Calculations on the (100) facet of AcHO2 (P21) (slab thickness = 4.2 Å) with DFT (r2SCAN) yield a surface EA of 1.19 eV.
With r²SCAN+rVV10, we obtain for Zn4MnTe5 (I-4) (remark: without LO-TO splitting) a maximum zone-center phonon frequency (no LO-TO splitting) of 199 cm⁻¹.
Calculations on Sc3Se2S (Immm) (ε_[001] = -1%, uniaxial) with DFT (PBEsol) yield a frequency of the lowest Γ-point optical mode (negative values denote imaginary frequencies) of 83.48 cm⁻¹.
Calculations on Ca5SnCl12 (C2/m) with r²SCAN+rVV10 yield a mean Bader charge on calcium atoms of 1.60 e, a mean Bader charge on tin atoms of 1.34 e and a mean Bader charge on chlorine atoms of -0.78 e.
With DFT (r2SCAN), we obtain for a complex of a vacant boron site and a carbon-for-nitrogen substitution (Va(B)–C(N)) in BN (F-43m) (remark: C_N–v_B(-3) may not be converged; C_N–v_B can rearrange into a lower defect) a (2-/3-) charge transition level above the VBM of 3.70 eV.
Calculations on Zr3Au4Sn4 (I-42m) with hybrid DFT (HSE06) yield a calculated direct gap E_g^dir of 1.16 eV, a bandgap calculated with spin–orbit coupling (SOC) of 0.58 eV and a calculated spin-orbit-corrected direct band-gap energy of 1.08 eV.
With r²SCAN+SOC, we obtain for p-type carriers in chalcopyrite AgAlSe2 a thermopower at 300 K for a doping level of 1e+18 cm⁻³ of 575 μV K⁻¹, a thermopower at 300 K for a doping level of 1e+19 cm⁻³ of 383 μV K⁻¹, a thermopower at 300 K for a doping level of 1e+20 cm⁻³ of 224 μV K⁻¹ and a thermopower at 300 K for a doping level of 1e+21 cm⁻³ of 115 μV K⁻¹.
With DFT (r2SCAN), we obtain for Hf2TiNi4As4 (Pm) (remark: metallic, and in good metals electrons carry most of the heat) a K/G of 2.01, a longitudinal wave velocity of 5.19 km s⁻¹, a transverse sound velocity of 2.84 km s⁻¹, a Debye sound velocity v_D of 3.16 km s⁻¹, a Debye temp. of 379 K and a minimum lattice thermal conductivity of 0.98 W/m-K.